Calculated properties

TiCo$_{4}$Al$_{3}$ [I4/mmm] by r²SCAN -> maximum local spin magnetic moment μ$_{spin}$ within a sphere 0.85 Bohr magnetons
filled skutterudite BaFe$_{4}$As$_{12}$ by r²SCAN -> maximum local spin magnetic moment μ$_{spin}$ within a sphere 1.36 Bohr magnetons
Mg$_{2}$CrTa$_{2}$O$_{8}$ [P$\bar{1}$] by r2SCAN+U -> maximum local spin magnetic moment μ$_{spin}$ within a sphere 3.07 Bohr magnetons
Ba2CoN2 [I4/mmm] by r²SCAN -> maximum local spin magnetic moment μ$_{spin}$ within a sphere 2.04 Bohr magnetons
CoRh6Zn [C2/m] by r²SCAN -> maximum local spin magnetic moment μ$_{spin}$ within a sphere 2.19 Bohr magnetons
C15 PuIr$_{2}$ by r²SCAN -> maximum local spin magnetic moment μ$_{spin}$ within a sphere 4.67 Bohr magnetons
Ti$_{2}$FeAs [P2$_{1}$/m] by r²SCAN -> maximum local spin magnetic moment μ$_{spin}$ within a sphere 1.82 Bohr magnetons
NbCoAu [I4mm] by r²SCAN -> maximum local spin magnetic moment μ$_{spin}$ within a sphere 1.37 Bohr magnetons
Cs$_{7}$Ni$_{4}$F$_{15}$ [P2$_{1}$/c] by r2SCAN+U -> maximum local spin magnetic moment μ$_{spin}$ within a sphere 1.73 Bohr magnetons, total energy of the lowest non-AM ordering minus that of the lowest AM ordering -5.2 meV per magnetic atom
Y2MnInC [P4/mmm] by r²SCAN -> maximum local spin magnetic moment μ$_{spin}$ within a sphere 3.21 Bohr magnetons
monoclinic UFeGe by r²SCAN -> maximum local spin magnetic moment μ$_{spin}$ within a sphere 2.29 Bohr magnetons
V$_{6}$RuIr$_{5}$ [Cmmm] by r²SCAN -> maximum local spin magnetic moment μ$_{spin}$ within a sphere 0.84 Bohr magnetons, total energy of the lowest non-AM ordering minus that of the lowest AM ordering -8.4 meV per magnetic atom
FeSbO4 [I-4m2] by r2SCAN+U -> maximum local spin magnetic moment μ$_{spin}$ within a sphere 3.97 Bohr magnetons
CrZn$_{2}$Al [P4/mmm] by r²SCAN -> maximum local spin magnetic moment μ$_{spin}$ within a sphere 3.04 Bohr magnetons
CsCePo2 [R-3m] by r2SCAN+rVV10 -> maximum local spin magnetic moment μ$_{spin}$ within a sphere 1.06 Bohr magnetons
BaMg$_{2}$Ru$_{2}$O$_{7}$ [I4/mmm] by r²SCAN -> maximum local spin magnetic moment μ$_{spin}$ within a sphere 1.13 Bohr magnetons
Ba$_{2}$MnO$_{4}$ [Pnma] by r2SCAN+U -> maximum local spin magnetic moment μ$_{spin}$ within a sphere 2.30 Bohr magnetons, total energy of the lowest non-AM ordering minus that of the lowest AM ordering -5.2 meV per magnetic atom
Li$_{2}$Ag$_{3}$OsO$_{6}$ [C2/m] by r²SCAN -> maximum local spin magnetic moment μ$_{spin}$ within a sphere 0.34 Bohr magnetons
MnCoAl12 [Amm2] by r²SCAN -> maximum local spin magnetic moment μ$_{spin}$ within a sphere 1.22 Bohr magnetons
La$_{2}$MnSnO$_{6}$ [R$\bar{3}$] by r2SCAN+U -> maximum local spin magnetic moment μ$_{spin}$ within a sphere 4.21 Bohr magnetons
Mn$_{2}$TiS$_{4}$ [C2/m] by r²SCAN -> maximum local spin magnetic moment μ$_{spin}$ within a sphere 4.06 Bohr magnetons
Ti$_{3}$ZnAl$_{2}$ [Cmmm] by r²SCAN -> maximum local spin magnetic moment μ$_{spin}$ within a sphere 0.86 Bohr magnetons
Ba$_{3}$Cu$_{2}$PuO$_{9}$ [C2/m] by r2SCAN+U -> maximum local spin magnetic moment μ$_{spin}$ within a sphere 1.26 Bohr magnetons
Tl2Cr2SnSe6 [C2/m] by r2SCAN+rVV10 -> maximum local spin magnetic moment μ$_{spin}$ within a sphere 2.89 Bohr magnetons